1. Ca2PdCu in P21/m: r²SCAN unscreened Drude ħω_p 4.33 eV, lowest principal unscreened plasma frequency 3.40 eV, lowest plasmon frequency 7.27 eV, localised surface plasmon Q factor (−ε1/ε2) for 633 nm light 0.63, solar absorptance of an opaque sample 41 %, daylight transmittance of a 10 nm film 41 %